{"formula": "In", "sg": "R3̄m", "xc": "r2SCAN", "conventional cell volume (hexagonal axes, 9 atoms) [Å³]": 238.8}